compound & space group & theory & volume of the conventional unit cell (hexagonal axes, 12 atoms) [Å³] \\
\hline
ZrTaCSi & R3m & DFT (PBEsol) & 176.7 \\